Calculated properties

Compound & Symmetry & Case & Method & E$_{f}$ [eV atom⁻¹] \\
\hline
Mn$_{x}$Sc$_{1-x}$Ni (x = 0.233) & No. 221 & statistically disordered mixed crystal & r2SCAN & -0.39 \\
Hf$_{2}$FeF$_{11}$ & No. 72 & - & r2SCAN+U & -3.58 \\